Simulation summary

compound & symmetry & functional & result \\
\hline
löllingite (FeAs₂) & - & PET-OMat-S (machine-learned potential) & unit cell volume (Z = 2) 91.83 Å³ \\
rocksalt AlAs & - & PBE & unit cell volume (8 atoms) 149.2 Å³ \\
BiFeO₃ & P2/c & r²SCAN & cell volume V (Z = 4) 340.6 Å³ \\
NaVF₃ & R3̄ & r2SCAN+U & unit-cell volume (hexagonal axes) 387.3 Å³; number of atoms in the cell 30 \\